ordered Cd0.75Zn0.25Se (P3m1) by PET-OMat-S (machine-learned potential) -> average κL at 300 K 4.281 W m-1 K-1, basal-plane (⊥ c) lattice thermal conductivity at T = 300 K 4.148 W m-1 K-1, c-axis component of the lattice thermal conductivity tensor at 300 K 4.547 W m-1 K-1, isotropic average of the lattice thermal conductivity tensor at 300 K in the absence of isotopic disorder 4.354 W m-1 K-1